DFT results

* hexagonal Y₃Ir₂PdSn₃ (P6̄2m, hexagonal): r2SCAN meta-GGA unit cell volume (Z = 1) 190.9 Å³
* tetragonal HfTiNbSn (P4mm, tetragonal): SOGGA cell volume 75.14 Å³, number of atoms in the cell 4
* monoclinic TiPtS₄ (P2/m, monoclinic): PBE+D3(BJ) cell volume (6 atoms) 109.0 Å³, volume per atom 18.17 Å³
* orthorhombic LaO₂ (Amm2, orthorhombic): PET-OMat-S (machine-learned potential) volume of the unit cell (12 atoms) 188.8 Å³, volume per atom 15.73 Å³
* tetragonal Zr₂MoN₂ (I4/mmm, tetragonal): DFT (PBEsol) unit cell volume (Z = 2) 128.4 Å³, volume per atom 12.84 Å³
* tetragonal Ba₂Pt₄CuGe₃ (P4̄m2, tetragonal): r2SCAN meta-GGA volume of the unit cell (10 atoms) 205.7 Å³
* tetragonal Ag₂MgSnSe₄ (I4̄, tetragonal): r2SCAN meta-GGA cell volume 438.6 Å³, number of formula units Z 2, volume per atom 27.41 Å³
* monoclinic BaY₂Te₄ (C2/m, monoclinic): r²SCAN+rVV10 cell volume 542.6 Å³, number of formula units Z 2
* Cr4C3O (Cmmm): SevenNet-0 (machine-learned potential) (remark: doubtful: it relaxed to a cell whose proportions differ from the given one's by over 8%) cell volume V 145.4 Å³, number of formula units Z 2, volume per atom 9.085 Å³
* monoclinic PdIr₃GeSi₃ (Pm, monoclinic): SevenNet-l3i5 (machine-learned potential) cell volume (8 atoms) 119.7 Å³, volume per atom 14.96 Å³
* cubic manganese (Fm3̄m, cubic): DFT (PBEsol) cell volume 41.40 Å³, number of atoms in the cell 4, volume per atom 10.35 Å³
* rhombohedral Bi₂RuTiO₆ (R3, rhombohedral): DFT (PBEsol) unit cell volume (hexagonal axes, 30 atoms) 355.5 Å³
* La3ScO (Pm-3m): DFT (PBEsol) unit cell volume 127.7 Å³, number of atoms in the cell 5, volume per atom 25.54 Å³
* monoclinic HfSnPt₂S₈ (P2/m, monoclinic): r²SCAN+rVV10 volume of the conventional unit cell 251.0 Å³, number of atoms in the cell 12, volume per atom 20.91 Å³
* monoclinic Mo₂O₂(PO₄)(P₂O₇) (Cc, monoclinic): r²SCAN+U unit cell volume 1117 Å³, number of atoms in the cell 72, volume per atom 15.52 Å³
* orthorhombic TiVB₂ (Amm2, orthorhombic): r2SCAN meta-GGA volume of the unit cell (Z = 2) 77.84 Å³
* orthorhombic V₂Cu₅Pd (C222, orthorhombic): DFT (PBEsol) (remark: not the ground state) volume of the unit cell (16 atoms) 197.5 Å³, volume per atom 12.35 Å³
* orthorhombic Zr₂GeO₂ (Cmcm, orthorhombic): r2SCAN meta-GGA conventional cell volume (40 atoms) 601.2 Å³
* tetragonal CsNa₂SbSe₄ (I4̄2m, tetragonal): r2SCAN meta-GGA volume of the conventional unit cell 542.6 Å³, number of atoms in the cell 16, volume per atom 33.91 Å³
* monoclinic disodium octaborate (P2₁/c, monoclinic): r2SCAN meta-GGA cell volume (92 atoms) 958.6 Å³, volume per atom 10.42 Å³
* monoclinic silicon diselenide (C2/c, monoclinic): DFT-LDA (remark: doubtful: it relaxed to a cell whose proportions differ from the given one's by over 8%) volume of the conventional unit cell 311.5 Å³, number of atoms in the cell 12
* orthorhombic NiAl₇ (Cmmm, orthorhombic): DFT (PBE) unit cell volume 247.3 Å³, number of atoms in the cell 16
* cubic HfC₁₂ (Fm3̄m, cubic): DFT (PBEsol) unit-cell volume (52 atoms) 361.2 Å³
* monoclinic Ag₂Au₂AsP₃O₈ (Pm, monoclinic): r²SCAN+D3(BJ) unit cell volume (16 atoms) 241.8 Å³
* tetragonal CsKSn₂ (P4₂/n, tetragonal): r2SCAN meta-GGA volume of the conventional unit cell 806.2 Å³, number of atoms in the cell 16
* Ba4Ir2AuZn (P-6m2): SevenNet-0 (machine-learned potential) cell volume 315.3 Å³, number of formula units Z 1, volume per atom 39.41 Å³
* trigonal HfTi₃Sn₂C₆ (P3m1, trigonal): DFT (PBEsol) unit cell volume (12 atoms) 172.1 Å³
* monoclinic strontium tellurite (P2₁/c, monoclinic): r2SCAN meta-GGA cell volume 347.8 Å³, number of formula units Z 4
* tetragonal AuAlSe₂ (I4̄2d, tetragonal): r²SCAN+D3(BJ) unit-cell volume (Z = 4) 380.6 Å³, volume per atom 23.79 Å³
* tetragonal YHfSb (I4/mmm, tetragonal): WC unit cell volume 292.0 Å³, number of formula units Z 4, volume per atom 24.33 Å³
* tetragonal Nb₃B₂ (P4/mbm, tetragonal): SOGGA unit-cell volume 123.3 Å³, number of formula units Z 2, volume per atom 12.33 Å³
* trigonal HfTaNb₂N₄ (P3m1, trigonal): DFT (PBEsol) cell volume (8 atoms) 85.21 Å³